Calculated properties

Q: What does r²SCAN+rVV10 give for BaHgSiS4 in Ama2, orthorhombic?
A: The energy above hull is 0.0 meV/atom, the cohesive energy is 4.07 eV/atom, the density is 4.55 g/cm³ and the formation energy with spin-orbit coupling is -1.204 eV/atom.

Q: What does r²SCAN+rVV10 give for BaInBi in P3m1, trigonal?
A: The energy above hull is 48 meV/atom, the cohesive energy is 3.24 eV/atom, the density is 6.87 g/cm³ and the formation energy with spin-orbit coupling is -0.753 eV/atom.

Q: What does r²SCAN+rVV10 give for AlNbBr8 in Cmcm, orthorhombic?
A: The energy above hull is 2 meV/atom, the cohesive energy is 3.34 eV/atom and the density is 3.99 g/cm³.

Q: What does r²SCAN+rVV10 give for Tl2MnGaSe4 in I-4, tetragonal?
A: The energy above hull is 71 meV/atom, the cohesive energy is 3.35 eV/atom, the density is 6.62 g/cm³ and the formation energy with spin-orbit coupling is -0.566 eV/atom.

Q: What does r²SCAN+U give for MnPtHfO6 in P42nm, tetragonal?
A: The energy above hull is 67 meV/atom, the density is 8.86 g/cm³ and the formation energy with spin-orbit coupling is -2.098 eV/atom.

Task: estimate the r²SCAN+U result for Y2NiPdO6 in C2/m, monoclinic.
Answer: energy above hull 74 meV/atom and density 6.36 g/cm³

Q: What does r2SCAN give for Gd5O4(TeO3)2Cl3 in C2/m, monoclinic?
A: The energy above hull is 0.0 meV/atom, the cohesive energy is 5.70 eV/atom, the density is 6.26 g/cm³ and the formation energy with spin-orbit coupling is -2.845 eV/atom.

Task: estimate the r²SCAN+U+rVV10 result for Ca3Fe2O5Br2 in I4/mmm, tetragonal.
Answer: energy above hull 8 meV/atom and density 4.19 g/cm³

Task: estimate the r²SCAN+U+rVV10 result for MnGa2I8 in C2/m.
Answer: energy above hull 6 meV/atom, density 4.68 g/cm³ and formation energy with spin-orbit coupling -0.607 eV/atom

Task: estimate the r²SCAN+rVV10 result for Ba2SbBr in C2/c, monoclinic.
Answer: energy above hull 24 meV/atom, cohesive energy 3.98 eV/atom, density 4.75 g/cm³ and formation energy with spin-orbit coupling -1.798 eV/atom

Q: What does r²SCAN+U+rVV10 give for K2MoO3(C2O4)·H2O in P21/c, monoclinic?
A: The energy above hull is 92 meV/atom and the density is 2.72 g/cm³.

Task: estimate the r²SCAN+U result for SrCa3Mn2O8 in P4mm.
Answer: energy above hull 14 meV/atom and density 4.47 g/cm³

Task: estimate the r²SCAN+U+rVV10 result for CoMoO4Cl in P4/nmm.
Answer: energy above hull 113 meV/atom and density 3.65 g/cm³

Q: What does r²SCAN+rVV10 give for CsAgCu2Br4 in I222?
A: The energy above hull is 57 meV/atom, the cohesive energy is 3.02 eV/atom and the density is 4.58 g/cm³.

Task: estimate the r2SCAN result for BiGaO2S in P4mm, tetragonal.
Answer: energy above hull 73 meV/atom, cohesive energy 4.09 eV/atom, density 7.05 g/cm³ and formation energy with spin-orbit coupling -1.249 eV/atom

Task: estimate the r2SCAN result for K2U3O8(SeO3)2 in P-1, triclinic.
Answer: energy above hull 0.0 meV/atom, cohesive energy 5.50 eV/atom, density 5.36 g/cm³ and formation energy with spin-orbit coupling -2.522 eV/atom

Q: What does r²SCAN+U give for KPb2NpBr8 in P2/m?
A: The energy above hull is 42 meV/atom and the density is 4.83 g/cm³.

Q: What does r2SCAN give for La5Cu2Au in I4/mcm, tetragonal?
A: The energy above hull is 47 meV/atom, the cohesive energy is 4.13 eV/atom, the density is 7.47 g/cm³ and the formation energy with spin-orbit coupling is -0.284 eV/atom.

Q: What does r2SCAN give for Ra2GdBiO6 in R-3, rhombohedral?
A: The energy above hull is 0.0 meV/atom, the cohesive energy is 5.21 eV/atom, the density is 9.09 g/cm³ and the formation energy with spin-orbit coupling is -2.529 eV/atom.

Q: What does r2SCAN give for CaScPu2O8 in Pmmn?
A: The energy above hull is 75 meV/atom, the cohesive energy is 6.08 eV/atom, the density is 7.00 g/cm³ and the formation energy with spin-orbit coupling is -3.197 eV/atom.

Task: estimate the r2SCAN result for Na3Pa2NbN6 in C2/m, monoclinic.
Answer: energy above hull 29 meV/atom, cohesive energy 5.52 eV/atom, density 6.86 g/cm³ and formation energy with spin-orbit coupling -1.278 eV/atom

Q: What does r2SCAN give for Li4BiRhO6 in C2, monoclinic?
A: The energy above hull is 0.0 meV/atom, the cohesive energy is 4.23 eV/atom, the density is 6.05 g/cm³ and the formation energy with spin-orbit coupling is -1.598 eV/atom.

Task: estimate the r²SCAN+rVV10 result for Cs2NaTlBr6 in Fm-3m, cubic.
Answer: energy above hull 9 meV/atom, cohesive energy 2.86 eV/atom, density 4.65 g/cm³ and formation energy with spin-orbit coupling -1.454 eV/atom

Q: What does r2SCAN give for RbUNbO6 in Imma?
A: The energy above hull is 31 meV/atom, the cohesive energy is 6.27 eV/atom, the density is 5.44 g/cm³ and the formation energy with spin-orbit coupling is -3.000 eV/atom.